{"formula": "PtNi", "sg": "P3m1", "xc": "r2SCAN", "conventional cell volume [Å³]": 80.22, "number of formula units Z": 3}
{"formula": "Fe3Co2Ni7", "sg": "P-4m2", "xc": "EAM (force field)", "volume of the unit cell [Å³]": 133.6, "number of atoms in the cell": 12}
{"formula": "CrMoO4", "sg": "Cmmm", "xc": "r2SCAN", "unit cell volume (Z = 4) [Å³]": 249.1}
{"formula": "GaHf2Si", "sg": "P21/m", "xc": "r2SCAN", "unit-cell volume [Å³]": 141.4, "number of formula units Z": 2}
{"formula": "ZrAl2PbO6", "sg": "I-42m", "xc": "LDA", "unit cell volume (Z = 2) [Å³]": 199.6, "volume per atom [Å³]": 9.979}
{"formula": "(NS2)(AsF6)", "sg": "C2/m", "xc": "r2SCAN+rVV10", "unit-cell volume [Å³]": 302.6, "number of formula units Z": 2}
{"formula": "Mn4GeBi", "sg": "P4/nmm", "xc": "r2SCAN", "unit cell volume [Å³]": 217.4, "number of formula units Z": 2, "volume per atom [Å³]": 18.12}
{"formula": "AlAuAsCl", "sg": "R3m", "xc": "SCAN", "volume of the unit cell (hexagonal axes, Z = 3) [Å³]": 296.3}
{"formula": "Cd2BaO3", "sg": "P-3m1", "xc": "optPBE-vdW", "unit cell volume (Z = 1) [Å³]": 95.88}
{"formula": "TaTi", "sg": "Cmmm", "xc": "MACE-MPA-0 (machine-learned potential)", "unit-cell volume [Å³]": 70.13, "number of atoms in the cell": 4, "volume per atom [Å³]": 17.53}
{"formula": "BaMgAgGe2", "sg": "I-4m2", "xc": "BEEF-vdW", "cell volume [Å³]": 246.3, "number of atoms in the cell": 10}
{"formula": "cubic boron arsenide", "xc": "PBE", "unit cell volume (Z = 4) [Å³]": 111.7}
{"formula": "Ba2H3Cl", "sg": "P-3m1", "xc": "r2SCANh", "unit cell volume (Z = 1) [Å³]": 123.5}
{"formula": "V4Ta3Hf", "sg": "P4/mmm", "xc": "PBEsol", "cell volume V (Z = 1) [Å³]": 126.0}
{"formula": "Pb2Ga2O5", "sg": "Immm", "xc": "r2SCAN", "cell volume V (Z = 2) [Å³]": 387.7}
{"formula": "Hf2S2SeTe", "sg": "P3m1", "xc": "optB88-vdW", "cell volume [Å³]": 149.6, "number of formula units Z": 1}
{"formula": "SnHg2SiP4", "sg": "I-4", "xc": "r2SCANh", "unit cell volume [Å³]": 368.8, "number of formula units Z": 2, "volume per atom [Å³]": 23.05}
{"formula": "Pb2SiSe4", "sg": "P21/c", "xc": "r2SCAN", "cell volume (28 atoms) [Å³]": 836.6}
{"formula": "PtS", "sg": "P42/mmc", "xc": "SOGGA", "cell volume V (Z = 2) [Å³]": 72.36, "volume per atom [Å³]": 18.09}
{"formula": "In2ScYN4", "sg": "P4mm", "xc": "PBEsol", "cell volume V (8 atoms) [Å³]": 101.8}
{"formula": "magnesium peroxide", "sg": "Pnnm", "xc": "PBEsol", "cell volume (Z = 2) [Å³]": 57.76, "volume per atom [Å³]": 9.627}
{"formula": "TiNa2Br6", "sg": "P-31m", "xc": "r2SCAN+rVV10", "cell volume V [Å³]": 249.8, "number of formula units Z": 1}
{"formula": "PbGaAu4", "sg": "R3", "xc": "PBEsol", "volume of the unit cell (hexagonal axes, Z = 3) [Å³]": 350.6, "volume per atom [Å³]": 19.48}
{"formula": "Rb2PF8", "sg": "C2/m", "xc": "r2SCAN", "conventional cell volume [Å³]": 397.1, "number of formula units Z": 2}
{"formula": "Mg4KAs2P", "sg": "R-3m", "xc": "r2SCAN+rVV10", "unit cell volume (hexagonal axes) [Å³]": 579.8, "number of formula units Z": 3}
{"formula": "InBa2O3Br", "sg": "P4/nmm", "xc": "HSE06", "volume of the unit cell [Å³]": 284.4, "number of formula units Z": 2}
{"formula": "Sn5CoLa", "sg": "P4/mmm", "xc": "PET-OMat-S (machine-learned potential)", "conventional cell volume [Å³]": 171.2, "number of formula units Z": 1}
{"formula": "WAsSe4", "sg": "I41/a", "xc": "PET-OMAD-S (machine-learned potential)", "conventional cell volume (Z = 4) [Å³]": 511.7}
{"formula": "AlGaSb2", "sg": "P-4m2", "xc": "optB88-vdW", "volume of the unit cell [Å³]": 119.9, "number of formula units Z": 1}
{"formula": "FeAl2P3O12", "sg": "R3c", "xc": "r2SCAN+U", "volume of the conventional unit cell (hexagonal axes, 108 atoms) [Å³]": 1186, "volume per atom [Å³]": 10.98}
{"formula": "Zn4Sb3PI4", "sg": "Cm", "xc": "PBEsol+D3", "unit cell volume (Z = 2) [Å³]": 743.0}
{"formula": "Sr3Ca12Mg", "sg": "P4/mmm", "xc": "r2SCAN", "unit cell volume (16 atoms) [Å³]": 702.1}